In the lab, unstrained AlSb (zincblende, F-43m) shows a smallest direct gap of 2.2 eV (300 K). According to GLLB-SC, AlSb (space group F-43m) (+1.5% biaxial strain in the (001) plane, other dimensions held) has a calculated smallest valence-to-conduction band gap at the same k-point of 2.395 eV.

At the HSE06@PBE level, Si5GeN8 (space group Pm) ((001) in-plane biaxial strain of +3%) shows a calculated smallest valence-to-conduction band gap at the same k-point of 5.226 eV.

At the HSE06@PBE level, LuBSe3 (space group R-3c) shows a calculated smallest valence-to-conduction band gap at the same k-point of 2.863 eV.

As measured, bulk As (orthorhombic, Cmce) has a band gap of 0.3 eV (approximate, electrical gap, conductivity vs temperature). According to PBE+D3(BJ), a freestanding sheet of arsenolamprite (arsenic) (1-layer slab) has a calculated smallest valence-to-conduction band gap at the same k-point of 0.313 eV.